Calculations on AlZr2SiSe2 (P-4m2) with DFT-r2SCAN yield a unit cell volume of 114.8 Å³ and a number of formula units Z of 1. Calculations on Cd$_3$PSb (Pmm2) with DFT-PBEsol yield a unit cell volume of 131.0 Å³ and a number of atoms in the cell of 5. With DFT-PBE, we obtain for ZnLiGe (P$\bar{6}$m2) a unit cell volume (Z = 3) of 149.6 Å³ and a volume per atom of 16.62 Å³. Calculations on KGeH$_3$ (germylpotassium) (R3m) with DFT-r2SCAN yield a unit cell volume (hexagonal axes, 15 atoms) of 280.8 Å³. With TPSSh, we obtain for CoP2O6 (P-31m) (remark: not the ground state) a unit cell volume (Z = 1) of 78.25 Å³. Calculations on CrTiSr$_2$Te$_6$ (P$\bar{3}$m1) with DFT-PBE yield a unit cell volume of 313.3 Å³ and a number of atoms in the cell of 10. With DFT-PBEsol, we obtain for ordered Ga$_{0.25}$In$_{0.75}$Sb (Amm2) a unit cell volume of 529.8 Å³ and a number of atoms in the cell of 16. With PET-OMAD-S (machine-learned potential), we obtain for HfSi$_5$C$_6$ (P3m1) a unit cell volume of 134.7 Å³ and a number of atoms in the cell of 12. Calculations on Zn$_9$Co$_2$Ca (I4$_1$/amd) with DFT-r2SCAN yield a unit cell volume (Z = 4) of 716.6 Å³ and a volume per atom of 14.93 Å³. With DFT-r2SCAN, we obtain for NiLa$_2$Si (Pmmn) a unit cell volume (8 atoms) of 192.9 Å³. Calculations on Al$_6$Cu$_3$Mn$_2$Re (C2/m) with PET-OMat-S (machine-learned potential) yield a unit cell volume of 325.4 Å³, a number of atoms in the cell of 24 and a volume per atom of 13.56 Å³. With DFT-PBEsol, we obtain for CuScO$_2$ (copper scandium oxide) (P$\bar{6}$m2) a unit cell volume of 48.16 Å³, a number of formula units Z of 1 and a volume per atom of 12.04 Å³.